When TiNb₂Ir₃ (No. 65) is calculated with r2SCAN meta-GGA, the density of states at the Fermi level is 0.83 per eV per atom.
When TaMnFeGe (No. 216) is calculated with r2SCAN meta-GGA, the main Raman peak position is 193 cm-1, the area fraction of the most intense Raman line in per cent is 66, the absolute Raman efficiency of the dominant peak is 490 ×10⁻⁹ per cm per sr, the combined scattering efficiency of all Raman-active modes is 740 ×10⁻⁹ per cm per sr and the average high-frequency dielectric constant ε_∞ is 27.86.